Compound & Symmetry & Case & Method & Result \\
\hline
SrYScTe4 & P2/m & (111) surface, ending in Te over SrYScTe2 & r²SCAN+rVV10 & half the trace of the surface stress tensor (tensile positive) 0.6 N/m \\
anapaite (Ca2Fe(PO4)2·4H2O) & - & - & r²SCAN+U & saturation magnetic polarisation Js 0.20 T \\
cubic Si(110) on a tetragonal SrCu2O2(100) substrate & - & - & r²SCAN+rVV10 with HSE06 band edges & Ev(film) - Ev(substrate) 1.02 eV; Ec(film) - Ec(substrate) -0.96 eV \\
C14H10BrMnN2O3S & P-1 & - & r²SCAN+rVV10 shifted to the HSE06 gap & refractive index in the long-wavelength limit 1.92; ion-clamped dielectric constant 3.70; RI at 589 nm 2.01; optical anisotropy Δn in the long-wavelength limit 0.331; Δn at 589 nm 0.408; reciprocal dispersive power 12 \\
BaSrIr2N2 & P-4m2 & - & r2SCAN & unscreened free-carrier plasma energy ħω_p 5.31 eV; minimum unscreened ħω_p over polarizations 1.69 eV; −ε′/ε″ (633 nm) 0.52; solar absorptivity of the opaque material 44 %; width of the hyperbolic frequency range 0.57 eV \\
YCd2NbO6 & R3 & - & PBEsol & volume 13.1 Å3/atom \\
diamond cubic elemental silicon & - & substitutional indium impurity paired with the chromium interstitial & HSE06 & net magnetic moment of the defect with charge +1 4 Bohr magnetons; net magnetic moment of the defect with charge 0 5 Bohr magnetons \\
ZrTiAs2Se2 & Imm2 & - & LDA & DOS within ~0.4 eV of EF 0.235 states/eV per atom \\